Calculated properties

At the HSE06, on r2SCAN's cells level, Cd₂AuScTe₄ (R-3m, #166) shows a pressure derivative of the HSE06 energy gap of -84.6 meV per GPa.